Computed values

TiInSe2 in #166 by r2SCAN => normalized first moment of the occupied Se 4p projected density of states about EF -3.56 eV